Calculated properties

BaEuZnS3 in #63, 151Eu Mössbauer spectrum / r2SCAN+rVV10 / isomeric shift of Eu referred to EuF3 -10.4 mm/s / Eu quadrupole interaction eQV_zz -3.42 mm/s / principal EFG component V_zz at the Eu site -2.72 ×10²¹ V/m² / EFG asymmetry parameter η at the Eu site 0.45